DFT results

formula, space group, method, result
orthorhombic Ti6BiSb, Amm2, r2SCAN, electric field gradient V_zz at Bi 7.31 ×10²¹ V/m²; asymmetry parameter η of the Bi EFG tensor 0.24; absolute value of eQV_zz/h at the bismuth nucleus 74.5 MHz; highest pure quadrupole resonance frequency of bismuth 12.4 MHz; electric field gradient V_zz at Sb 3.70 ×10²¹ V/m²; asymmetry parameter η of the Sb EFG tensor 0.27
rhombohedral SrIr2CuGa4, R-3m, r2SCAN, electric field gradient V_zz at Sr 0.99 ×10²¹ V/m²; asymmetry parameter η of the Sr EFG tensor 0.00; absolute value of eQV_zz/h at the strontium nucleus 7.33 MHz; highest pure quadrupole resonance frequency of strontium 1.22 MHz; electric field gradient V_zz at Cu 0.37 ×10²¹ V/m²; asymmetry parameter η of the Cu EFG tensor 0.00
tetragonal ZrFeRhSi2, I-4m2, r2SCAN, electric field gradient V_zz at Zr -2.87 ×10²¹ V/m²; asymmetry parameter η of the Zr EFG tensor 0.90; absolute value of eQV_zz/h at the zirconium nucleus 12.2 MHz; highest pure quadrupole resonance frequency of zirconium 3.28 MHz; electric field gradient V_zz at Fe 3.39 ×10²¹ V/m²; asymmetry parameter η of the Fe EFG tensor 0.21
CsBaInCl6, P-31c, r²SCAN+rVV10, electric field gradient V_zz at Cl 10.7 ×10²¹ V/m²; asymmetry parameter η of the Cl EFG tensor 0.21; absolute value of eQV_zz/h at the chlorine nucleus 21.1 MHz; highest pure quadrupole resonance frequency of chlorine 10.7 MHz
tetragonal Yb5Co4Ge10, P4/mbm, r2SCAN, electric field gradient V_zz at Co 1.98 ×10²¹ V/m²; asymmetry parameter η of the Co EFG tensor 0.68; absolute value of eQV_zz/h at the cobalt nucleus 20.1 MHz; highest pure quadrupole resonance frequency of cobalt 4.10 MHz
orthorhombic RbSnCl3, Pnma, r²SCAN+rVV10, electric field gradient V_zz at Rb 4.33 ×10²¹ V/m²; asymmetry parameter η of the Rb EFG tensor 0.29; absolute value of eQV_zz/h at the rubidium nucleus 14.0 MHz; highest pure quadrupole resonance frequency of rubidium 7.09 MHz; electric field gradient V_zz at Sn -15.8 ×10²¹ V/m²; asymmetry parameter η of the Sn EFG tensor 0.26
Mn2AuC, R-3m, r2SCAN, electric field gradient V_zz at Mn 0.14 ×10²¹ V/m²; asymmetry parameter η of the Mn EFG tensor 0.00; absolute value of eQV_zz/h at the manganese nucleus 1.11 MHz; highest pure quadrupole resonance frequency of manganese 0.332 MHz; asymmetry parameter η of the C EFG tensor 0.00
monoclinic RbCaCdCl5, C2/c, r²SCAN+rVV10, electric field gradient V_zz at Rb 4.22 ×10²¹ V/m²; asymmetry parameter η of the Rb EFG tensor 0.22; absolute value of eQV_zz/h at the rubidium nucleus 13.6 MHz; highest pure quadrupole resonance frequency of rubidium 6.86 MHz; electric field gradient V_zz at Ca -2.63 ×10²¹ V/m²; asymmetry parameter η of the Ca EFG tensor 0.12
triclinic YPSe2S2, P-1, r²SCAN+rVV10, electric field gradient V_zz at Y 3.03 ×10²¹ V/m²; asymmetry parameter η of the Y EFG tensor 0.93; electric field gradient V_zz at P -1.75 ×10²¹ V/m²; asymmetry parameter η of the P EFG tensor 0.39
C13H15NO4, P-1, r²SCAN+rVV10, electric field gradient V_zz at N 10.3 ×10²¹ V/m²; asymmetry parameter η of the N EFG tensor 0.78; absolute value of eQV_zz/h at the nitrogen nucleus 5.11 MHz; highest pure quadrupole resonance frequency of nitrogen 4.83 MHz
P2Se, C2/m, r²SCAN+rVV10, electric field gradient V_zz at Se -51.3 ×10²¹ V/m²; asymmetry parameter η of the Se EFG tensor 0.26
cubic Ti4O3N, Pm-3m, r2SCAN, electric field gradient V_zz at O -0.31 ×10²¹ V/m²; asymmetry parameter η of the O EFG tensor 0.00; absolute value of eQV_zz/h at the oxygen nucleus 0.194 MHz; highest pure quadrupole resonance frequency of oxygen 0.058 MHz; electric field gradient V_zz at N 0.00 ×10²¹ V/m²